Simulation summary

Formula	Symmetry	Theory	Remark	Total spin moment per formula unit [μB]
PrZnSbO	P4/nmm, tetragonal	MGGAC	other calculations of this phase find no net moment	2.00
Al₂(CN₂)₃	C2/m, monoclinic	DFT-r2SCAN	-	0.00
CsCuZnS₂	Cmme, orthorhombic	DFT-r2SCAN	-	0.00
LaPtBr	P3̄m1, trigonal	DFT-r2SCAN	-	0.00